We ran r2SCAN + spin-orbit coupling on Fe3Co2Rh [#123] and found that its hardness parameter κ is 0.20 and its spin magnetisation is 2.25 T.
We ran r2SCAN + spin-orbit coupling on V4SbSe8 [#119] and found that its hardness parameter κ is 1.11, its upper bound on (BH)_max is 18 kJ/m³ and its spin magnetisation is 0.30 T.